Calculated properties

We ran GGA-PBEsol on KAg2AsO4 in I-42m and found that its unit cell volume (16 atoms) is 240.4 Å³.

We ran r2SCAN+D4 on Sb2Te3 in C2/c and found that its unit cell volume (20 atoms) is 632.0 Å³ and its volume per atom is 31.60 Å³.

When HfZr5N3 in C2/m is calculated with r2SCAN meta-GGA, the unit cell volume is 585.4 Å³, the number of formula units Z is 4 and the volume per atom is 16.26 Å³.

When Zn2Sb in P63/mmc is calculated with DFT-LDA, the unit cell volume is 114.2 Å³ and the number of formula units Z is 2.

We ran r2SCAN meta-GGA on Sc7Ge2Te2 in C2/m and found that its unit cell volume (44 atoms) is 978.1 Å³.

We ran SevenNet-l3i5 (machine-learned potential) on YTaO4 in P4/nbm and found that its unit cell volume is 150.0 Å³ and its number of atoms in the cell is 12.

We ran GGA-PBEsol on In5GaP3Sb3 in P3m1 and found that its unit cell volume (Z = 1) is 346.3 Å³.

We ran PBE+D3 on CdHgO2 in P3m1 and found that its unit cell volume is 70.90 Å³ and its number of atoms in the cell is 4.

When K2WCl6 in C2/m is calculated with r2SCAN+U, the unit cell volume (18 atoms) is 492.5 Å³.

When Ni5Au8Cu2 in Immm is calculated with GGA-PBE, the unit cell volume (30 atoms) is 443.1 Å³.

When Ba2Sb in I4/mmm is calculated with GGA-PBEsol, the unit cell volume (Z = 4) is 490.9 Å³.

When KAg2PS4 in I-42m is calculated with r2SCAN-L, the unit cell volume (16 atoms) is 363.4 Å³ and the volume per atom is 22.71 Å³.

When CuInZrSe3 in P21/m is calculated with r2SCAN meta-GGA, the unit cell volume (Z = 2) is 294.1 Å³ and the volume per atom is 24.51 Å³.

When Ti2HfVN4 in R3m is calculated with r2SCAN meta-GGA, the unit cell volume (hexagonal axes, 24 atoms) is 236.2 Å³ and the volume per atom is 9.842 Å³.

We ran r2SCAN meta-GGA on ScFeRu2C in P4/mmm and found that its unit cell volume is 64.65 Å³ and its number of atoms in the cell is 5.

We ran r2SCAN meta-GGA on Sr4GaGe3 in Pmm2 and found that its unit cell volume is 234.8 Å³ and its number of atoms in the cell is 8.

We ran r2SCAN+rVV10 on RuO2 in I4/m and found that its unit cell volume is 312.0 Å³ and its number of atoms in the cell is 24.

We ran MACE-MPA-0 (machine-learned potential) on CrTiHfN3 in P3m1 (remark: not the ground state) and found that its unit cell volume is 58.66 Å³ and its number of atoms in the cell is 6.

We ran r2SCAN+rVV10 on CdGaAlTe4 in Pc and found that its unit cell volume is 450.0 Å³ and its number of formula units Z is 2.

When Cs2KAsF6 in Fm-3m is calculated with r2SCAN meta-GGA, the unit cell volume is 786.8 Å³ and the number of formula units Z is 4.

We ran GGA-PBEsol on CaTiN2 in Pmmn and found that its unit cell volume is 104.7 Å³ and its number of formula units Z is 2.

When NbN in Fm-3m is calculated with GGA-PBE, the unit cell volume (Z = 4) is 86.43 Å³ and the volume per atom is 10.80 Å³.

When BiZr8Te15 in C2/m is calculated with r2SCAN meta-GGA, the unit cell volume is 3080 Å³ and the number of formula units Z is 4.

We ran r2SCAN meta-GGA on Sr15Ti6Tc4O35 in Immm and found that its unit cell volume (120 atoms) is 1570 Å³ and its volume per atom is 13.08 Å³.

When K3Bi2Cl9 in P321 is calculated with r2SCAN+rVV10, the unit cell volume is 452.2 Å³ and the number of atoms in the cell is 14.

When V11Cr in Cmmm is calculated with GGA-PBEsol, the unit cell volume is 306.5 Å³ and the number of formula units Z is 2.

When Cu9Ge in P1 is calculated with r2SCAN meta-GGA, the unit cell volume (Z = 3) is 353.4 Å³ and the volume per atom is 11.78 Å³.

We ran HSEsol on Ni7PtSi4 in I-42m and found that its unit cell volume is 293.0 Å³, its number of atoms in the cell is 24 and its volume per atom is 12.21 Å³.

We ran GGA-PBEsol on Mg4MnSTe4 in I-4 and found that its unit cell volume (20 atoms) is 603.6 Å³ and its volume per atom is 30.18 Å³.

We ran optB88-vdW on zircon TbVO4 and found that its unit cell volume (24 atoms) is 326.2 Å³.

We ran GGA-PBE on InGa2As2Bi in P3m1 and found that its unit cell volume (6 atoms) is 172.9 Å³ and its volume per atom is 28.81 Å³.

When L12 CrNi3 in Pm-3m is calculated with HSEsol, the unit cell volume (4 atoms) is 45.17 Å³.